First-principles data

r2SCAN meta-GGA run on Cl1 Eu2 F2 H1 (P-3m1) (remark: the magnetic order is undecided) finished: largest site-resolved magnetic moment = 6.73 Bohr magnetons, J_s = 1.57 T, magnetic energy difference ΔE = E_other − E_FM (lowest-energy other order) = 1 meV per magnetic atom
r2SCAN meta-GGA run on L12 NbIr3 finished: minimum optical phonon frequency ω_min at the Γ point (imaginary modes negative) = 135.4 cm^-1, dimensionless electron–phonon coupling λ_el-ph = 0.225, electron mean free path at 300 K = 20.23 nm
r2SCAN+rVV10 run on B6 O13 Zn4 (I-43m) finished: crystallographic density D_x = 4.30 g/cm3, energy above the lowest-energy combination of other phases = -50 meV atom⁻¹, cohesive energy of the solid = 5.90 eV atom⁻¹
r2SCAN+rVV10 run on Cu2 K1 Se4 Ta1 (Ama2) finished: max. Brillouin FOM (n⁷p²/ρv) = 1731 10⁻⁹ m² s/kg, orientation-averaged dn/dp = 55.91 10⁻³ per GPa, max. stress optical coefficient (SOC) = 34.6 per TPa, max. AOFM for longitudinal acoustic waves = 183.37 10⁻¹⁵ s³/kg
rev-vdW-DF2 run on Ge1 Te1 (Ibam) finished: lattice constant a = 10.51 Å, b = 13.50 Å, unit-cell edge length c = 4.053 Å, crystallographic density D_x = 4.625 g/cm3, average nearest-neighbor distance = 2.780 Å, mean layer spacing = 6.751 Å [measured: Ge1 Te1 (rhombohedral, R3m): density 6.19 g/cm³]
DFT (PBEsol) run on Al (Fm-3m), biaxial ε_∥ = -0.75%, (001) plane (remark: doubtful: the k-mesh, or the interpolation on it, may be too coarse) finished: crystallographic density D_x = 2.805 g/cm3, average nearest-neighbor distance = 2.818 Å, shortest Al–neighbor distance in the first coordination shell = 2.818 Å, distance from aluminum to the furthest atom in its first coordination sphere = 2.832 Å, lattice strain perpendicular to the (001) planes = 0.239 % [measured: unstrained Al (fcc, Fm-3m): density 2.69 g/cm³ (293 K)]
a learned potential, quasi-harmonic to first order, on a structure that the potential relaxed and DFT didn't run on V5B3C (Cmcm) finished: α_L (directional avg., 300 K, ML potential) = 5.7 10⁻⁶/K, average coefficient of linear thermal expansion between 300 and 1000 K from a machine-learned interatomic potential = 7.2 10⁻⁶/K, Grüneisen parameter γ at 300 K (MLIP) = 1.43, MLIP-predicted isochoric thermal pressure coefficient at 300 K = 4.23 MPa/K, linear thermal expansion coefficient along the a axis at 300 K from a machine-learning potential = 5.6 10⁻⁶/K, linear thermal expansion coefficient along the b axis at 300 K from a machine-learned potential = 7.8 10⁻⁶/K
r2SCAN meta-GGA run on BaO (P4/nmm) finished: crystallographic density D_x = 6.21 g/cm3, cohesive energy of the solid = 5.09 eV atom⁻¹ [measured: BaO (Fm-3m): cohesive energy 5.12 eV per atom (atomization enthalpy at 298 K, from measured heats, thermochemical cycle); BaO (rock salt, Fm-3m): density 5.992 g/cm³ (298 K, X-ray density)]
r2SCAN+rVV10 run on Au2 Cu3 Na5 O10 (C2/m) finished: net magnetization = 0.0 Bohr magnetons per atom
r2SCAN meta-GGA run on Ba1 F6 Lu1 Tl1 (P-6) finished: net magnetization = 0.0 Bohr magnetons per atom
r2SCAN meta-GGA run on AlB2-type MgB2 finished: in-plane ρλ product = 8.564 10⁻¹⁶ Ω m², ρλ along the c-axis = 11.03 10⁻¹⁶ Ω m²
r2SCAN+rVV10 run on Si1 Sr1 Zn1 (P63/mmc) finished: crystallographic density D_x = 4.26 g/cm3, energy above the lowest-energy combination of other phases = -57 meV atom⁻¹, cohesive energy of the solid = 3.34 eV atom⁻¹, electronic DOS g(E_F) = 0.17 per eV per atom [measured: density 4.13 g/cm³ (Ni2In type, direct density measurement)]